Within DFT-LDA, ordered Mg0.5Zn0.25Cd0.25Se (Cm) (+3% (010) biaxial strain, out-of-plane dimension fixed) is found to have an elastic strain energy of 16.93 meV/atom and a half-trace of the in-plane stress tensor (compression negative) of 3.367 GPa.
Within r2SCAN meta-GGA, Mn2CoSb (Imm2) is found to have a highest spin moment in any atom-centred sphere of 3.73 μB.
Cu2 Dy1 Si2 (I4/mmm) was studied in r2SCAN meta-GGA, where its avg. Bader vol. (Dy) equals 15.9 Å^3, its avg. Bader vol. (Cu) equals 13.8 Å^3 and its avg. Bader vol. (Si) equals 17.0 Å^3.
Bi2 Ca1 Cd1 Cs2 (P-4m2) was studied in r2SCAN+rVV10, where its energy above the convex hull equals 0.0 meV/atom, its cohesive energy Ec equals 2.42 eV/atom, its theoretical density equals 5.74 g/cc and its formation enthalpy with spin-orbit coupling equals -0.712 eV/atom.